Calculated properties

When intermetallic YRh2In (#123) is calculated with r2SCAN meta-GGA, the DOS(EF) is 0.51 per eV per atom.
When AlInN2(110) [wurtzite (10-10)] deposited on GeS2(001) is calculated with r²SCAN+rVV10, the work of separation is 0.62 J/m^2, the smallest cross-interface atomic separation is 1.90 Å and the interfacial dipole shift is -0.05 eV.